O5 Pb2 W1 (space group C2/m) / a fit to the RPA's screening (on r²SCAN's bands) / screening parameter: 1.27 Å⁻¹